Simulation summary

| Compound | Space group | Functional | Shear modulus [GPa] | Young's modulus [GPa] | Poisson ratio | Density [g/cm³] | Hydrostatic bulk modulus [GPa] | Universal anisotropy index |
|---|---|---|---|---|---|---|---|---|
| Mg3InGa2 | P4/mmm | r²SCAN | 21.5 | 56.6 | 0.32 | 4.54 | 51.0 | 0.18 |
| TbRh4B4 | P4_2/nmc | r²SCAN | 103 | 271 | 0.32 | 9.74 | 244 | 0.42 |